First-principles data

PuSi2 (plutonium silicide) (P6/mmm, no. 191) / r²SCAN / cell volume V: 56.34 Å³ / number of formula units Z: 1